Calculated properties

Q: What does r²SCAN give for Ag3GaSiO5 (Cc)?
A: The volume is 13 Å³/atom.

Q: What does r2SCAN+rVV10 give for MgZnTeSe (No. 160)?
A: The Debye mean of the sound speeds is 2.33 km/s, the highest sound speed in any direction is 4.46 km/s, the lowest sound speed in any direction is 1.62 km/s, the acoustic impedance of a polycrystal is 18.6 MRayl and the least lattice thermal conductivity at 300 K by Cahill's model is 0.49 W/(m K).

Task: estimate the r²SCAN result for Fe5Ni (No. 65).
Answer: elastic constant (C11) 237 GPa, elastic constant (C12) 151 GPa, elastic constant (C13) 172 GPa, elastic constant (C22) 300 GPa, elastic constant (C23) 83.5 GPa and elastic constant (C33) 316 GPa

Q: What does PBEsol give for a neutral Hf-on-Ga antisite in Hf4GaSnN2 (P-6m2) (32-atom cell, from the pure elements) (remark: doubtful)?
A: The defect formation energy is 1.6 eV.

Q: What does r²SCAN give for YPt2In2 (No. 164)?
A: The mean Bader charge (Y) is 1.79 e, the mean Bader charge (Pt) is -1.43 e and the mean Bader charge (In) is 0.53 e.

Q: What does HSE06 give for Ho2(CO3)(OH)4 (P21/c) (remark: 4f levels left out)?
A: The calculated least direct gap is 7.02 eV.

Task: estimate the r²SCAN result for Zn6VO4(PO4)3 (No. 1).
Answer: energy above hull 5 meV/atom, cohesive energy 4.79 eV/atom and density 3.91 g/cm³

Task: estimate the HSE06 with spin–orbit coupling result for free holes in Ca3Al2P4 (No. 15).
Answer: highest power factor over relaxation time (300 K) 3.3 ×10¹⁰ W/(m K² s), highest power factor over relaxation time (600 K) 8.7 ×10¹⁰ W/(m K² s) and highest power factor over relaxation time (900 K) 15 ×10¹⁰ W/(m K² s)

Q: What does r2SCAN+U+rVV10 shifted to the HSE06 gap give for KAgFeBr5 (No. 15)?
A: The refractive index at long wavelengths is 2.03, the electronic permittivity is 4.12, the refractive index at 589 nm is 2.06, the birefringence at long wavelengths is 0.115, the birefringence at 589 nm is 0.254 and the onset of direct absorption at 1 per μm is 1.72 eV.

Task: estimate the r²SCAN result for HfAgAu (I4mm).
Answer: unscreened plasma energy of free electrons 3.32 eV, least unscreened plasma energy over polarisations 2.83 eV, lowest plasmon 11.24 eV, sunlight absorbed by an opaque piece 49 %, daylight through a 10 nm film 21 % and width of hyperbolic range 0.00 eV

Task: estimate the r²SCAN result for the (110) surface of B20 RuGe (P213) (ending in Ge over RuGe).
Answer: tensile surface stress averaged over directions 3.5 N/m

Q: What does r2SCAN+U+rVV10 give for NiCo5O12 (P-1)?
A: The elastic constant (C24) is -0.3 GPa, the elastic constant (C25) is -5.3 GPa, the elastic constant (C26) is -5.0 GPa, the elastic constant (C34) is 0.1 GPa, the elastic constant (C35) is 0.0 GPa and the elastic constant (C36) is -1.2 GPa.

Task: estimate the r2SCAN with spin–orbit coupling result for electrons in Sc2O2S (P63/mmc).
Answer: highest power factor over relaxation time (300 K) 7.8 ×10¹⁰ W/(m K² s), highest power factor over relaxation time (600 K) 21 ×10¹⁰ W/(m K² s) and highest power factor over relaxation time (900 K) 35 ×10¹⁰ W/(m K² s)

Q: What does r2SCAN+rVV10 give for Au(111) (Fm-3m) on CaNb2O4(010) (Pbcm) (remark: this method failed a lab check: work of separation)?
A: The work of separation is 1.34 J/m².

Task: estimate the r²SCAN result for Sc2MnRu5B2 (No. 127).
Answer: nearest neighbours (Ru–B) 2.18 Å, nearest neighbours (Mn–Ru) 2.58 Å and nearest neighbours (Sc–B) 2.64 Å

Task: estimate the r²SCAN result for brizziite (NaSbO3).
Answer: elastic constant (C11) 223 GPa, elastic constant (C12) 100 GPa, elastic constant (C13) 29.4 GPa, elastic constant (C33) 96.9 GPa, elastic constant (C44) 24.6 GPa and elastic constant (C14) 6.4 GPa

Q: What does r2SCAN+rVV10 with HSE06 band edges give for the CuNbO3(110) (C2/m)/HgCdTe2(001) (P-4m2) [zincblende (100)] interface?
A: The valence offset (film less substrate) is -1.39 eV and the conduction offset (film less substrate) is 0.421 eV.

Task: estimate the r²SCAN result for ZrMn4Ni15 (No. 123) (remark: the magnetic order is undecided).
Answer: net moment 1.1 μB/atom

Task: estimate the r2SCAN+U+rVV10 result for Cs3V2Br9 (No. 194).
Answer: electron density of states mass 1.2 m_e, effective density of conduction states at 300 K 3.1e+19 per cm³, distance to the next conduction band of its spin 0.00 eV, distance to the conduction bottom of the other spin 1.13 eV, hole mass 4.3 m_e and hole density of states mass 4.2 m_e

Task: estimate the r²SCAN result for ZrV5Ga2N2 (Amm2).
Answer: mean distance from V to its 2 nearest neighbours 2.001 Å

Q: What does PBEsol with spin–orbit coupling give for NiPo (No. 194)?
A: The resistivity at 300 K (a) is 22 μΩ cm and the resistivity at 300 K (c) is 21 μΩ cm.

Q: What does r2SCAN+D3(BJ)-ATM give for F_{O} in Zr6NO (No. 163) (site fraction 1/4)?
A: The density of states within about 0.4 eV of the Fermi level is 0.619 states/eV per atom.

Task: estimate the r²SCAN result for Na2NpVO6 (No. 12).
Answer: electron density of states mass 3.0 m_e, effective density of conduction states at 300 K 1.3e+20 per cm³, distance to the next conduction band of its spin 0.08 eV, hole mass 8.8 m_e, hole density of states mass 14 m_e and effective density of valence states at 300 K 1.2e+21 per cm³

Task: estimate the PBEsol result for Ru2Cu2Co (No. 71).
Answer: longitudinal speed of sound in a polycrystal 5.818 km/s, transverse speed of sound in a polycrystal 2.992 km/s and elastic Debye temperature 435.1 K